Calculated properties

| crystal | symmetry | functional | result |
|---|---|---|---|
| Y₂InSbO₇ | #74 | r²SCAN | average Bader volume of Y 12.6 Å3; average Bader volume of In 11.7 Å3; average Bader volume of Sb 8.9 Å3; average Bader volume of O 13.7 Å3 |
| Hg2OI | C2/c | HSE | calculated direct band gap 1.79 eV; calculated E_g (with SOC) 1.52 eV; calculated min. direct gap (incl. SOC) 1.74 eV |